Computed values

Formula & Symmetry & Functional & Cell volume V (20 atoms) [Å³] & Volume per atom [Å³] \\
\hline
Pt4GaBi5 & C2/m & r²SCAN & 491.2 & 24.56 \\